Simulation summary

Li3CoO4 (lithium cobalt oxide) [Pmn21]; r2SCAN+U; D_calc 2.92 g/cc; energy above the lowest-energy combination of other phases 151 meV/atom
intermetallic ScAuAl [P-62c]; DFT-r2SCAN; D_calc 8.09 g/cc; cohesive energy 4.51 eV/atom; density of states at the Fermi level 0.40 per eV per atom
MnRh3S6 [P21]; r2SCAN+rVV10; D_calc 5.79 g/cc; energy above the lowest-energy combination of other phases 50 meV/atom; cohesive energy 4.61 eV/atom; density of states at the Fermi level 0.26 per eV per atom
intermetallic Ti2OsPt3Zn2 [R3m]; DFT-r2SCAN; D_calc 14.20 g/cc; cohesive energy 5.36 eV/atom; density of states at the Fermi level 0.62 per eV per atom
SbSe2Br7 [P-1]; r2SCAN+D4; D_calc 4.09 g/cc
Co2(TeO3)Cl2 [P21/m]; r2SCAN+rVV10; D_calc 4.65 g/cc; energy above the lowest-energy combination of other phases 21 meV/atom; cohesive energy 4.11 eV/atom
barium cyanamide (BaCN2) [R3c]; r2SCAN+rVV10; D_calc 3.80 g/cc; cohesive energy 5.80 eV/atom [observed: BaCN2 (orthorhombic, Pn21a or Pnma): density = 3.11 g/cm³ (single crystal, X-ray density, X-ray diffraction)]
CuPt2O4 [P42/mmc]; DFT-r2SCAN; D_calc 10.41 g/cc; energy above the lowest-energy combination of other phases 36 meV/atom; cohesive energy 4.42 eV/atom; density of states at the Fermi level 0.36 per eV per atom
Mn3ScCr2O9 (manganese scandium chromium oxide) [P63cm]; DFT-r2SCAN; D_calc 4.90 g/cc; energy above the lowest-energy combination of other phases 62 meV/atom; cohesive energy 5.52 eV/atom
RbCaAs (rubidium calcium arsenide) [Pnma]; r2SCAN+rVV10; D_calc 3.53 g/cc; energy above the lowest-energy combination of other phases 32 meV/atom; cohesive energy 3.05 eV/atom
rocksalt europium sulfide [Fm-3m]; DFT-r2SCAN; D_calc 6.03 g/cc; energy above the lowest-energy combination of other phases -540 meV/atom; cohesive energy 5.02 eV/atom; density of states at the Fermi level 0.33 per eV per atom [observed: density = 5.75 g/cm³ (cubic, theoretical density), cohesive energy = 204.8 kcal/mol (298 K)]
Tl5Mo6Te8 [Amm2], no spin; DFT-r2SCAN; D_calc 7.24 g/cc; cohesive energy 3.60 eV/atom; density of states at the Fermi level 0.244 per eV per atom
thallium indium disulfide (TlInS2) [I-4m2]; DFT-r2SCAN; D_calc 6.04 g/cc; energy above the lowest-energy combination of other phases 32 meV/atom; cohesive energy 3.26 eV/atom
trinickel silicide (Ni3Si) [P63/mmc]; DFT-r2SCAN; D_calc 8.13 g/cc; energy above the lowest-energy combination of other phases 31 meV/atom; cohesive energy 5.06 eV/atom; density of states at the Fermi level 0.49 per eV per atom [observed: Ni3Si (Pm-3m): density = 7.91 g/cm³ (X-ray)]
MgCu2Ge [Fm-3m]; DFT-r2SCAN; D_calc 6.64 g/cc; energy above the lowest-energy combination of other phases 165 meV/atom; cohesive energy 3.34 eV/atom; density of states at the Fermi level 0.20 per eV per atom
LaPSeS3 [I41cd]; r2SCAN+rVV10; D_calc 3.73 g/cc; energy above the lowest-energy combination of other phases 12 meV/atom; cohesive energy 4.55 eV/atom
ZnPt2RhO6 (zinc platinum rhodium oxide) [Cmmm]; DFT-r2SCAN; D_calc 9.78 g/cc; cohesive energy 4.39 eV/atom; density of states at the Fermi level 0.338 per eV per atom
K4P2O7 [Amm2]; DFT-r2SCAN; D_calc 2.42 g/cc; cohesive energy 4.68 eV/atom [observed: K4P2O7 (phase not stated): density = 2.33 g/cm³]
europium carbodiimide (EuCN2) [Pnma]; DFT-r2SCAN; D_calc 4.96 g/cc; energy above the lowest-energy combination of other phases -142 meV/atom; cohesive energy 5.78 eV/atom
NaLiSn2Cl6 [R3]; DFT-r2SCAN; D_calc 2.84 g/cc; cohesive energy 3.20 eV/atom
intermetallic WOs2 [Cmcm]; DFT-r2SCAN; D_calc 21.32 g/cc; energy above the lowest-energy combination of other phases 104 meV/atom; cohesive energy 8.01 eV/atom; density of states at the Fermi level 0.75 per eV per atom
RbNaMn2O4 (rubidium sodium manganese oxide) [Pmmn]; r2SCAN+rVV10; D_calc 4.72 g/cc; cohesive energy 4.54 eV/atom
LiRuRhSb (lithium ruthenium rhodium antimonide) [P4/nmm]; DFT-r2SCAN; D_calc 9.61 g/cc; energy above the lowest-energy combination of other phases 55 meV/atom; cohesive energy 4.38 eV/atom; density of states at the Fermi level 0.39 per eV per atom
NiAlB (nickel aluminum boride) [Cmcm]; DFT-PBE; D_calc 4.97 g/cc; cohesive energy 4.92 eV/atom; density of states at the Fermi level 0.35 per eV per atom
intermetallic MgZr [Pm-3m]; DFT-r2SCAN; D_calc 4.39 g/cc; cohesive energy 3.62 eV/atom; density of states at the Fermi level 0.48 per eV per atom
Ti5Ni11 [Amm2]; DFT-r2SCAN; D_calc 7.74 g/cc; energy above the lowest-energy combination of other phases 58 meV/atom; cohesive energy 5.05 eV/atom; density of states at the Fermi level 0.73 per eV per atom
Bi3Te3BrCl2 [P31m]; r2SCAN+rVV10; D_calc 6.33 g/cc; energy above the lowest-energy combination of other phases 2 meV/atom; cohesive energy 2.80 eV/atom
K2TlGaTe4 [I-42m]; DFT-PBEsol; D_calc 5.52 g/cc
CaY3Co2N6 [Cm]; DFT-r2SCAN; D_calc 5.60 g/cc; energy above the lowest-energy combination of other phases 80 meV/atom; cohesive energy 5.46 eV/atom; density of states at the Fermi level 0.17 per eV per atom
Ba2PtH6 [I4/mmm]; DFT-r2SCAN; D_calc 5.90 g/cc; energy above the lowest-energy combination of other phases 81 meV/atom; cohesive energy 3.23 eV/atom
KAlSiS4 [I222]; DFT-r2SCAN; D_calc 2.02 g/cc; energy above the lowest-energy combination of other phases -46 meV/atom; cohesive energy 4.23 eV/atom
Y2ThIrBr3 (yttrium thorium iridium bromide) [P21/m]; DFT-PBEsol; D_calc 6.62 g/cc; density of states at the Fermi level 0.51 per eV per atom